Cd2SnGeP4 (space group I-4), at 300 K; r2SCAN; lattice thermal conductivity κ_L: 14 W m-1 K-1; phonon thermal conductivity of the isotopically pure crystal: 14 W m-1 K-1; lattice thermal conductivity at a grain size of 100 nm: 4.5 W m-1 K-1; phonon thermal diffusivity: 8.8 mm²/s; C_V: 1.56 MJ/(m³ K); heat-capacity-weighted anharmonic linewidth-to-frequency ratio in percent: 0.57
Ca2MnTaO6 (space group P21/m, No. 11), at T = 600 K; r2SCAN+U; lattice thermal conductivity κ_L: 2.8 W m-1 K-1; phonon thermal conductivity of the isotopically pure crystal: 2.8 W m-1 K-1; lattice thermal conductivity at a grain size of 100 nm: 2.5 W m-1 K-1; phonon thermal diffusivity: 0.85 mm²/s; C_V: 3.29 MJ/(m³ K); heat-capacity-weighted anharmonic linewidth-to-frequency ratio in percent: 5.1
Si5O(PO4)6 (space group R-3, No. 148), at T = 600 K; r2SCAN; phononic part of the thermal conductivity for heat flow along the crystallographic a axis: 4.8 W m-1 K-1; κ_lat (b axis): 4.8 W m-1 K-1; phonon thermal conductivity parallel to c: 4.2 W m-1 K-1
CoSn2O5 (space group Cmcm, No. 63), at T = 600 K; r2SCAN+U; lattice thermal conductivity κ_L: 3.6 W m-1 K-1; phonon thermal conductivity of the isotopically pure crystal: 3.6 W m-1 K-1; lattice thermal conductivity at a grain size of 100 nm: 2.7 W m-1 K-1; phonon thermal diffusivity: 1.2 mm²/s; C_V: 2.94 MJ/(m³ K); heat-capacity-weighted anharmonic linewidth-to-frequency ratio in percent: 6.2
MgMnGe2O6 (space group C2/c, No. 15), at T = 300 K; r2SCAN+U; lattice thermal conductivity κ_L: 7.5 W m-1 K-1; phonon thermal conductivity of the isotopically pure crystal: 7.6 W m-1 K-1; lattice thermal conductivity at a grain size of 100 nm: 4.8 W m-1 K-1; phonon thermal diffusivity: 2.8 mm²/s; C_V: 2.67 MJ/(m³ K); heat-capacity-weighted anharmonic linewidth-to-frequency ratio in percent: 1.5
ordered Ba0.5Sr0.5As (space group P-62m, No. 189), at T = 300 K; r2SCAN+rVV10; lattice thermal conductivity κ_L: 1.8 W m-1 K-1; phonon thermal conductivity of the isotopically pure crystal: 1.8 W m-1 K-1; lattice thermal conductivity at a grain size of 100 nm: 1.3 W m-1 K-1; phonon thermal diffusivity: 1.5 mm²/s; C_V: 1.21 MJ/(m³ K); heat-capacity-weighted anharmonic linewidth-to-frequency ratio in percent: 2.3
Ca9Sn3N2 (space group P-3m1, No. 164), at T = 300 K; r2SCAN (remark: metallic, and in good metals electrons carry most of the heat; the lattice part leaves out scattering by electrons, so may be too high); lattice thermal conductivity κ_L: 3.2 W m-1 K-1; phonon thermal conductivity of the isotopically pure crystal: 3.2 W m-1 K-1; lattice thermal conductivity at a grain size of 100 nm: 2.3 W m-1 K-1; phonon thermal diffusivity: 2.1 mm²/s; C_V: 1.49 MJ/(m³ K); heat-capacity-weighted anharmonic linewidth-to-frequency ratio in percent: 2.0
AgNi2CoF8 (space group Cmmm, No. 65), at T = 300 K; r2SCAN+U; phononic part of the thermal conductivity for heat flow along the crystallographic a axis: 4.6 W m-1 K-1; κ_lat (b axis): 4.0 W m-1 K-1; phonon thermal conductivity parallel to c: 4.8 W m-1 K-1